Simulation summary

We ran r2SCAN on AcFe2H6 in P6/mmm and found that its largest local moment is 2.11 μB, its magnetisation μ0M is 0.00 T, its unsigned degree of spin polarisation at EF is 0.00 % and its energy change from FM to the most stable non-FM ordering is -27 meV per magnetic atom.

We ran r2SCAN on Ca5Ag2Sn in I4/mcm and found that its ħω_p is 1.97 eV, its RMS Fermi velocity is 3.22 ×10⁵ m/s, its ρ0λ product is 44.0 ×10⁻¹⁶ Ω m², its lowest Drude plasma frequency is 1.89 eV, its maximum Drude plasma frequency is 2.14 eV and its product of bulk resistivity and mean free path (ρ0λ) along the optimal axis is 41.5 ×10⁻¹⁶ Ω m².

When LiSrSnN in I4mm is calculated with r2SCAN, the absorption cross section per unit volume of a small sphere in water from 400 to 700 nm is 29 μm²/μm³ and the absorption cross section per unit volume of a small sphere in water from 700 to 1350 nm is 8.4 μm²/μm³.

When Mg3Zn2Te5 in Cm (on the lattice of Cd3Zn2Te5) is calculated with PBEsol, the me* is 0.13 m_0.

We ran HSE06 on CaZrHf2O7 in C2 (-1% biaxial strain in the (001) plane) and found that its lowest zone-center optical phonon frequency (negative if imaginary) is 47.03 1/cm.

We ran r2SCAN on Sc4Ga3Sn in Imm2 and found that its ħω_p is 2.68 eV, its RMS Fermi velocity is 2.77 ×10⁵ m/s, its ρ0λ product is 21.1 ×10⁻¹⁶ Ω m², its lowest Drude plasma frequency is 2.28 eV, its maximum Drude plasma frequency is 3.23 eV and its product of bulk resistivity and mean free path (ρ0λ) along the optimal axis is 15.2 ×10⁻¹⁶ Ω m².

When Mn(SCN)2 in C2/m is calculated with r2SCAN+rVV10, the square root of the a-axis mean-square displacement of Mn at 298 K is 0.119 Å, the square root of the b-axis mean-square displacement of Mn at 298 K is 0.153 Å, the root mean square atomic displacement (Mn, ∥ c, 298 K) is 0.167 Å, the square root of the a-axis mean-square displacement of C at 298 K is 0.115 Å, the square root of the b-axis mean-square displacement of C at 298 K is 0.140 Å and the root mean square atomic displacement (C, ∥ c, 298 K) is 0.143 Å.

We ran r2SCAN+rVV10 on (NH4)4(HTeOF3)(HTeSO5F3)(SO4) in P1 and found that its C11 is 40.9 GPa, its C12 is 20.0 GPa, its C13 is 16.2 GPa, its C22 is 54.5 GPa, its C23 is 21.4 GPa and its C33 is 34.8 GPa.

We ran r2SCAN on Cu2ZrTeS2 in C2/m and found that its average volume per atom is 22.7 Å^3/atom.

When BaPbLu4O8 in Amm2 (+3% biaxial strain in the (001) plane, other dimensions held) is calculated with PBEsol, the lowest zone-center optical phonon frequency (negative if imaginary) is 19.10 1/cm, the one-third of the trace of the high-frequency dielectric tensor is 4.927 and the long-wavelength refractive index n∞ averaged over polarisation directions is 2.220.

When γ-FeO(OH) in Cmc2_1 is calculated with r2SCAN+U+rVV10, the one-dimensional rms displacement of Fe atoms at 0 K is 0.040 Å, the one-dimensional rms displacement of O atoms at 0 K is 0.055 Å and the one-dimensional rms displacement of H atoms at 0 K is 0.123 Å.

We ran G0W0@r2SCAN (with r2SCAN's spin-orbit coupling added) on ferroelectric LiTaO3 and found that its theoretical direct QP gap (G₀W₀+SOC) is 5.80 eV and its theoretical G0W0+SOC direct–fundamental gap difference is 0.03 eV.

When SrTiN2 in I-42d is calculated with PET-OMat-S (machine-learned potential), the single-crystal elastic constant C44 is 52.07 GPa, the maximum zone-centre vibrational frequency of the computational cell is 793.6 1/cm, the VRH Poisson's ratio is 0.347, the longitudinal wave velocity of the polycrystalline aggregate is 5.734 km s⁻¹, the transverse sound velocity vt of the polycrystalline aggregate is 2.772 km s⁻¹ and the elastic Debye temperature θD is 367.9 K.

When WC-type MoN is calculated with r2SCAN, the orbital-resolved DOS at EF for Mo 4d (eV⁻¹ per Mo atom) is 0.87 and the orbital-resolved DOS at EF for N 2p (eV⁻¹ per N atom) is 0.14.

We ran r2SCAN+rVV10 on La(111) on ZnGa2O4(001) (spinel structure) (remark: this method failed its lab check) and found that its work of interfacial separation per unit area is 2.03 J/m², its metal–substrate work of adhesion Wa (not exceeding 2σ_metal) is 1.70 J/m² and its Young contact angle θY is 0 degrees.

When Pm-3m ScPt(110) on Pnma MoGe2(001) is calculated with r2SCAN+rVV10, the interface separation energy is 2.81 J/m², the smallest cross-interface atomic separation is 2.45 Å and the contact potential difference V_CPD is -0.48 eV.

When a CuTe (001) contact on CuInTe2 (001) is calculated with r2SCAN+rVV10 with HSE06 band edges (remark: this method failed a lab check: a barrier's change between two metals on one substrate), the Schottky barrier Φn is 0.05 eV and the Schottky barrier Φp is 0.78 eV.

When Cr on Hf's site in Ba2HfSe2S2 in I4/mmm is calculated with r2SCAN+rVV10 with HSE06 band edges (remark: further charges may be stable), the ε(-/0) − Ev is 0.35 eV and the Ec − ε(-/0) is 1.06 eV.

When GeVMoO6 in Pc is calculated with r2SCAN+U and HSE06 (remark: signs depend on the cell's orientation), the d11 coefficient is -2.0 pC/N, the d12 coefficient is -1.7 pC/N, the d13 coefficient is 1.1 pC/N, the d15 coefficient is 2.0 pC/N, the d24 coefficient is 2.6 pC/N and the d26 coefficient is -5.6 pC/N.

When Fm-3m VN(100) on Fm-3m ScN(100) is calculated with r2SCAN+rVV10 (remark: this method failed a lab check: work of separation), the interface separation energy is 0.904 J/m².

When Dy2Au2Sn in P42/mnm is calculated with r2SCAN, the (ρλ)_max (worst transport axis) is 37.8 ×10⁻¹⁶ Ω m².

When Pnma HfSi(110) on Pnnm CuSe2(010) is calculated with r2SCAN+rVV10, the interface separation energy is 2.23 J/m², the smallest cross-interface atomic separation is 2.34 Å and the contact potential difference V_CPD is -1.50 eV.

When Ti6Si2C in P-62m is calculated with r2SCAN, the electrical resistivity at 300 K is 19.6 micro-ohm cm.

When C22H42N4NiO6 in P-1 is calculated with r2SCAN+rVV10, the energy above the ground-state hull is 79 meV/atom, the cohesion energy is 4.45 eV per atom and the density ρ is 1.50 g/cm³.